DFT results

According to r2SCAN meta-GGA, AuLa₄ [I4/m, no. 87] has a conventional cell volume (10 atoms) of 340.0 Å³.
At the r2SCAN meta-GGA level, AlTaO4 [Pbcn] shows a conventional cell volume of 240.2 Å³, a number of formula units Z of 4 and a volume per atom of 10.01 Å³.
According to r2SCAN+rVV10, BiP₅ [P2₁/m, no. 11] has a conventional cell volume of 260.6 Å³ and a number of atoms in the cell of 12.
According to DFT (PBEsol), fcc titanium has a conventional cell volume of 66.74 Å³ and a number of atoms in the cell of 4.
According to r2SCAN meta-GGA, B₃TiW [Cmcm, no. 63] has a conventional cell volume (20 atoms) of 184.6 Å³.
At the rev-vdW-DF2 level, Al₂MgTe₄ [P6₃mc, no. 186] shows a conventional cell volume of 435.7 Å³, a number of atoms in the cell of 14 and a volume per atom of 31.12 Å³.
According to DFT (PBE), Al₆As₆BP [Imm2, no. 44] has a conventional cell volume (28 atoms) of 608.2 Å³.
According to r2SCAN+rVV10, Li2BaSb2 [I4/mmm] has a conventional cell volume of 267.8 Å³, a number of atoms in the cell of 10 and a volume per atom of 26.78 Å³.
At the r2SCAN+rVV10 level, CrITe [I4₁md, no. 109] shows a conventional cell volume (Z = 8) of 704.4 Å³ and a volume per atom of 29.35 Å³.
At the r2SCAN meta-GGA level, AsCuFSr [P4/nmm, no. 129] shows a conventional cell volume (8 atoms) of 145.0 Å³.
According to OFR2, NiRu₂W [I4/mmm, no. 139] has a conventional cell volume (Z = 2) of 106.6 Å³.
According to PBE+D3(BJ), S₂Se₂SnTi [P2/m, no. 10] has a conventional cell volume (Z = 1) of 131.6 Å³.
At the DFT (PBEsol) level, GeSi₇TaW₃ [Imm2, no. 44] shows a conventional cell volume of 332.2 Å³ and a number of atoms in the cell of 24.
At the DFT (PBEsol) level, Cd₈Sb₁₅Si₈Te [C2, no. 5] shows a conventional cell volume of 1913 Å³, a number of formula units Z of 2 and a volume per atom of 29.89 Å³.
According to optB88-vdW, GeLuS [P4/nmm, no. 129] has a conventional cell volume of 120.3 Å³ and a number of formula units Z of 2.
At the r2SCAN meta-GGA level, As₄₉Ir₃La₄Os₁₂ [R3̄, no. 148] shows a conventional cell volume (hexagonal axes, Z = 3) of 3823 Å³.